First-principles data

At the r2SCAN + spin-orbit coupling level, free holes in ScSe2 (#12) (remark: The undoped crystal's own electrons and holes change the coefficient by 10 μV/K or more up to 10¹⁸ per cm³ at 900 K, and the second set's often at heavier doping and lower temperature too. Those values hang on the gap, and on giving electrons and holes the same relaxation time. r2SCAN usually makes a gap too narrow. HSE06 gives these bands a gap of 1.90 eV) shows a Seebeck coefficient at 900 K (doping 1e+18 per cm³) of 744 μV/K, a Seebeck coefficient at 900 K (doping 1e+19 per cm³) of 563 μV/K, a Seebeck coefficient at 900 K (doping 1e+20 per cm³) of 366 μV/K and a Seebeck coefficient at 900 K (doping 1e+21 per cm³) of 178 μV/K.
According to HSE06 + spin-orbit coupling, conduction electrons in AgScTe2 (#164) has a Seebeck coefficient at 900 K (doping 1e+18 per cm³) of 27 μV/K, a Seebeck coefficient at 900 K (doping 1e+19 per cm³) of -380 μV/K, a Seebeck coefficient at 900 K (doping 1e+20 per cm³) of -318 μV/K and a Seebeck coefficient at 900 K (doping 1e+21 per cm³) of -146 μV/K.